At the DFT-HSE06 level, Cd3Mg2STe4 [Cm] shows a density of 4.761 g/cm3, an avg. NN distance r_NN of 2.688 Å, a unit-cell parameter a of 14.96 Å, a unit cell dimension b of 4.518 Å, a unit-cell parameter c of 11.03 Å and a conventional-cell β of 119.7 deg.
According to DFT-r2SCAN, Fe8Ga [R-3] has a density of 8.00 g/cm3, a formation energy with respect to competing phases of -3 meV atom⁻¹, an E_coh per atom of 4.52 eV/atom and an electronic density of states at the Fermi level N(E_F) of 0.50 per eV per atom.
At the r2SCAN+U+rVV10 level, MnGeTeO6 [P312] shows a density of 5.78 g/cm3 and a formation energy with respect to competing phases of 1 meV atom⁻¹.
At the DFT-r2SCAN level, Co7Pd [P-6m2] shows a density of 9.54 g/cm3, an E_coh per atom of 4.59 eV/atom and an electronic density of states at the Fermi level N(E_F) of 0.84 per eV per atom.